Calculated properties

r2SCAN+rVV10 and r2SCAN run on MgGa2Te3Se (P1) (remark: signs depend on the cell's orientation) finished: piezoelectric strain coefficient (d31) = 0.5 pC/N, piezoelectric strain coefficient (d32) = -0.2 pC/N, piezoelectric strain coefficient (d33) = -0.4 pC/N, piezoelectric strain coefficient (d34) = 0.9 pC/N, piezoelectric strain coefficient (d35) = 0.8 pC/N, piezoelectric strain coefficient (d36) = -5.4 pC/N